Computed values

Task: estimate the DFT (r2SCAN) result for BaIrSn (space group P2$_1$/c, no. 14).
Answer: energy above hull 30 meV/atom, cohesive energy 4.70 eV/atom, states at Fermi level 0.50 per eV per atom, unenhanced Sommerfeld coefficient 3.51 mJ/(mol K²), density 8.36 g/cm³ and formation energy with spin-orbit coupling -0.541 eV/atom

Task: estimate the DFT (r2SCAN) result for SrP$_8$N$_{14}$ (space group Cmcm, no. 63).
Answer: isochoric heat capacity (50 K) 28 J/(mol K), isochoric heat capacity (100 K) 87 J/(mol K), isochoric heat capacity (200 K) 214 J/(mol K), isochoric heat capacity (298 K) 310 J/(mol K), isochoric heat capacity (600 K) 465 J/(mol K) and isochoric heat capacity (1000 K) 529 J/(mol K)

Task: estimate the r2SCAN+rVV10 result for Eu$_2$SiTe$_2$S$_2$ (space group P2$_1$/m, no. 11).
Answer: energy above hull 0.0 meV/atom, cohesive energy 4.46 eV/atom, states at Fermi level 0.14 per eV per atom, unenhanced Sommerfeld coefficient 2.24 mJ/(mol K²), density 5.76 g/cm³ and formation energy with spin-orbit coupling -1.482 eV/atom

Task: estimate the DFT (r2SCAN) result for Mg$_3$Cu$_4$ (space group I4/mmm, no. 139).
Answer: energy above hull 89 meV/atom, cohesive energy 2.99 eV/atom, states at Fermi level 0.31 per eV per atom, unenhanced Sommerfeld coefficient 5.18 mJ/(mol K²) and density 5.15 g/cm³

Q: What does DFT (r2SCAN) give for Y3N2S (space group P-3m1)?
A: The energy above hull is 0.0 meV/atom, the cohesive energy is 6.21 eV/atom, the states at Fermi level is 0.18 per eV per atom, the unenhanced Sommerfeld coefficient is 2.52 mJ/(mol K²) and the density is 5.42 g/cm³.

Q: What does r2SCAN+U give for LiSrCoF$_6$ (space group P2$_1$/c, no. 14)?
A: The vibrational entropy (50 K) is 18.0 J/(mol K), the vibrational entropy (100 K) is 62.1 J/(mol K), the vibrational entropy (200 K) is 152.1 J/(mol K), the vibrational entropy (298 K) is 223.2 J/(mol K), the vibrational entropy (600 K) is 367.2 J/(mol K) and the vibrational entropy (1000 K) is 478.8 J/(mol K).

Q: What does DFT (r2SCAN) give for Zr$_2$Mo$_4$C$_3$As$_3$ (space group C2/c, no. 15)?
A: The energy above hull is 80 meV/atom, the cohesive energy is 5.94 eV/atom, the states at Fermi level is 0.44 per eV per atom, the unenhanced Sommerfeld coefficient is 12.4 mJ/(mol K²) and the density is 8.03 g/cm³.

Task: estimate the PET-OMAD-S (machine-learned potential) result for TiNiSi$_4$ (space group R$\bar{3}$m, no. 166).
Answer: lowest optical phonon at the zone centre (negative if imaginary) 164.6 cm⁻¹, mean linear thermal expansion coefficient at 300 K 9.199 10⁻⁶/K, thermal expansion coefficient across the c axis at 300 K 12.11 10⁻⁶/K, thermal expansion coefficient along the c axis at 300 K 3.389 10⁻⁶/K, mean Grüneisen parameter at 300 K 1.549 and heat capacity at constant pressure at 300 K 128.88 J/(mol K)

Q: What does DFT (r2SCAN) give for MoCr$_5$Ir$_6$ (space group Immm, no. 71)?
A: The energy above hull is 24 meV/atom, the cohesive energy is 5.72 eV/atom, the states at Fermi level is 0.91 per eV per atom, the unenhanced Sommerfeld coefficient is 25.7 mJ/(mol K²), the density is 15.08 g/cm³ and the formation energy with spin-orbit coupling is -0.241 eV/atom.

Q: What does DFT (r2SCAN) give for Li$_2$ZrGeO (space group P4/mmm, no. 123)?
A: The energy above hull is 0.0 meV/atom, the cohesive energy is 4.68 eV/atom, the states at Fermi level is 0.05 per eV per atom, the unenhanced Sommerfeld coefficient is 0.65 mJ/(mol K²) and the density is 4.78 g/cm³.

Task: estimate the r2SCAN+U result for BaVAs$_2$O$_8$ (space group P2$_1$/c, no. 14).
Answer: vibrational entropy (50 K) 28 J/(mol K), vibrational entropy (100 K) 79 J/(mol K), vibrational entropy (200 K) 176 J/(mol K), vibrational entropy (298 K) 256 J/(mol K), vibrational entropy (600 K) 428 J/(mol K) and vibrational entropy (1000 K) 571 J/(mol K)

Q: What does DFT (r2SCAN) give for NdRh3Si2 (space group Imma)?
A: The energy above hull is 0.0 meV/atom, the states at Fermi level is 0.16 per eV per atom, the unenhanced Sommerfeld coefficient is 2.28 mJ/(mol K²) and the density is 8.73 g/cm³.

Task: estimate the DFT (r2SCAN) result for K$_3$BaAc$_2$O$_6$ (space group C2/m, no. 12).
Answer: energy above hull 49 meV/atom, cohesive energy 4.85 eV/atom, states at Fermi level 0.56 per eV per atom, unenhanced Sommerfeld coefficient 15.8 mJ/(mol K²), density 5.48 g/cm³ and formation energy with spin-orbit coupling -2.467 eV/atom

Task: estimate the r2SCAN+rVV10 result for amorphous Hf74Si26 oxynitride with 43% N (remark: a learned potential made the glass).
Answer: vibrational entropy at 300 K 2.23 k_B per atom and zero-point energy 77.9 meV/atom

Task: estimate the DFT (r2SCAN) result for AlB2-type magnesium diboride (MgB2).
Answer: isochoric heat capacity (50 K) 1.2 J/(mol K), isochoric heat capacity (100 K) 10.5 J/(mol K), isochoric heat capacity (200 K) 33.0 J/(mol K), isochoric heat capacity (298 K) 48.3 J/(mol K), isochoric heat capacity (600 K) 66.0 J/(mol K) and isochoric heat capacity (1000 K) 71.4 J/(mol K)
In the lab, it shows a heat capacity of 11.43 cal/(mol K) (293 K).

Q: What does DFT (r2SCAN) give for Hf$_4$FePd$_{15}$ (space group P4/mmm, no. 123)?
A: The energy above hull is 0.0 meV/atom, the cohesive energy is 5.33 eV/atom, the states at Fermi level is 0.09 per eV per atom, the unenhanced Sommerfeld coefficient is 4.2 mJ/(mol K²), the density is 12.66 g/cm³ and the formation energy with spin-orbit coupling is -0.744 eV/atom.

Task: estimate the DFT (r2SCAN) result for Sc$_2$AuZn$_{16}$ (space group R3m, no. 160).
Answer: energy above hull 2 meV/atom, cohesive energy 2.08 eV/atom, states at Fermi level 0.28 per eV per atom, unenhanced Sommerfeld coefficient 12.7 mJ/(mol K²), density 7.74 g/cm³ and formation energy with spin-orbit coupling -0.238 eV/atom

Q: What does r2SCAN+U give for Na2FePdO4 (space group P2/m)?
A: The energy above hull is 66 meV/atom, the states at Fermi level is 0.04 per eV per atom, the unenhanced Sommerfeld coefficient is 0.72 mJ/(mol K²) and the density is 5.15 g/cm³.

Task: estimate the DFT (r2SCAN) result for BiMnIn$_2$S$_6$ (space group P$\bar{1}$, no. 2).
Answer: isochoric heat capacity (50 K) 80 J/(mol K), isochoric heat capacity (100 K) 149 J/(mol K), isochoric heat capacity (200 K) 211 J/(mol K), isochoric heat capacity (298 K) 230 J/(mol K), isochoric heat capacity (600 K) 244 J/(mol K) and isochoric heat capacity (1000 K) 248 J/(mol K)

Task: estimate the DFT (PBEsol) result for InGaAl2P4 (space group Amm2).
Answer: lowest optical phonon at the zone centre (negative if imaginary) 60.01 cm⁻¹, mean linear thermal expansion coefficient at 300 K 3.919 10⁻⁶/K, mean Grüneisen parameter at 300 K 0.569, heat capacity at constant pressure at 300 K 172.16 J/(mol K) and entropy at 298.15 K 200.96 J/(mol K)

Task: estimate the DFT (r2SCAN) result for Sr$_8$Ag$_2$In (space group C2/m, no. 12).
Answer: energy above hull 85 meV/atom, cohesive energy 2.20 eV/atom, states at Fermi level 0.69 per eV per atom, unenhanced Sommerfeld coefficient 17.8 mJ/(mol K²) and density 3.77 g/cm³

Q: What does DFT (r2SCAN) give for HfZrCN (space group R3m, no. 160)?
A: The energy above hull is 8 meV/atom, the cohesive energy is 7.66 eV/atom, the states at Fermi level is 0.23 per eV per atom, the unenhanced Sommerfeld coefficient is 2.20 mJ/(mol K²), the density is 9.97 g/cm³ and the formation energy with spin-orbit coupling is -1.542 eV/atom.

Q: What does r2SCAN, harmonic, at constant volume give for ReB (space group P$\bar{6}$m2, no. 187)?
A: The harmonic heat capacity at 298 K by r2SCAN is 35.8 J/(mol K).

Q: What does DFT (r2SCAN) give for Ba$_6$Pd$_3$Ag (space group P2$_1$/m, no. 11)?
A: The energy above hull is 30 meV/atom, the cohesive energy is 3.15 eV/atom, the states at Fermi level is 0.65 per eV per atom, the unenhanced Sommerfeld coefficient is 15.4 mJ/(mol K²) and the density is 5.27 g/cm³.